HSE06 predicts that In3GaP3As (Cm) has an atomic volume of 25 Å^3/atom.